DFT results

[HSE06] CsRbPbF6 (No. 149): calculated smallest direct gap = 5.86 eV, calculated band gap with SOC = 5.81 eV, calculated min. direct gap (incl. SOC) = 5.84 eV
[HSE06] Na2GaAlTe4 (I-4): calculated smallest direct gap = 2.66 eV, calculated band gap with SOC = 2.39 eV, calculated min. direct gap (incl. SOC) = 2.49 eV
[HSE06] RbCuPtS3 (No. 162): calculated smallest direct gap = 2.04 eV, calculated band gap with SOC = 1.58 eV
[HSE06] Ca2VO4 (No. 14): calculated smallest direct gap = 2.87 eV
[HSE06] C12H14N2O2S4 (No. 14): calculated smallest direct gap = 2.05 eV, calculated band gap with SOC = 2.05 eV
[HSE06] diamond cubic Si (Fd-3m): calculated smallest direct gap = 3.32 eV; vs experiment: smallest direct gap 3.4 eV (diamond, approximate)
[HSE06] C9H18Cl4N3O2P3 (P-1): calculated smallest direct gap = 5.86 eV, calculated band gap with SOC = 5.86 eV
[HSE06] LaBiIn2Se4 (No. 10): calculated smallest direct gap = 0.75 eV, calculated band gap with SOC = 0.00 eV
[HSE06] BaLaGaO4 (No. 19): calculated smallest direct gap = 5.66 eV, calculated band gap with SOC = 5.64 eV
[HSE06] CuGaTeS (No. 24): calculated smallest direct gap = 1.32 eV
[HSE06] CdInSbTe (No. 160): calculated smallest direct gap = 0.82 eV
[HSE06] TlPdH2F8 (P-1): calculated smallest direct gap = 2.68 eV
[HSE06] Rb2K2BeP2 (No. 166): calculated smallest direct gap = 1.79 eV, calculated band gap with SOC = 1.69 eV
[r2SCAN+U] FePaMoO6 (No. 163): calculated smallest direct gap = 0.67 eV, calculated band gap with SOC = 0.66 eV
[HSE06] double perovskite Sr2EuRuO6: calculated smallest direct gap = 2.52 eV
[HSE06] K2CdUTe4 (No. 10): calculated smallest direct gap = 1.62 eV
[HSE06] Cu2IrCl8 (No. 2): calculated smallest direct gap = 0.85 eV
[HSEsol] Ag3Sn5P6 (No. 217): calculated smallest direct gap = 0.92 eV, calculated band gap with SOC = 0.88 eV, volumetric mass density = 5.84 g cm⁻³, signed distance to the hull of all other phases (positive above) = 32 meV per atom
[HSE06] Li2Ni3AlO6 (C2): calculated smallest direct gap = 2.17 eV
[HSE06] Cs2RhBr4F2 (No. 139): calculated smallest direct gap = 1.27 eV
[HSE06] ordered WSe0.5S1.5 (No. 187): calculated smallest direct gap = 1.44 eV, calculated band gap with SOC = 1.14 eV, calculated min. direct gap (incl. SOC) = 1.14 eV
[GW (G0W0@r2SCAN)] cubic scandium trifluoride: calculated smallest direct gap = 12.22 eV, renormalisation factor Z at the valence-band maximum = 0.78, Z(CBM) = 0.82
[HSE06] BaCd2S3 (Cmc21): calculated smallest direct gap = 2.69 eV, calculated band gap with SOC = 2.69 eV
[r2SCAN+rVV10] AgTeCl5 (No. 9): calculated smallest direct gap = 2.43 eV, calculated band gap with SOC = 2.30 eV